DFT results

| formula | symmetry | theory | result |
|---|---|---|---|
| ordered TaPtSi0.25Ge0.75 | Pm | r2SCAN meta-GGA | unit cell volume (12 atoms) 189.4 Å³; volume per atom 15.79 Å³ |
| zirconium monochloride (ZrCl) | R-3m | r²SCAN+rVV10 | unit cell volume (hexagonal axes) 271.8 Å³; number of formula units Z 6 |